Simulation summary

GGA-PBEsol gives LaCoAl4Ge2 (R-3m, rhombohedral) a unit cell volume (hexagonal axes, Z = 3) of 457.9 Å³.
GGA-PBEsol predicts that LaSc2Si (Cmcm, orthorhombic) has a unit cell volume (Z = 4) of 386.7 Å³.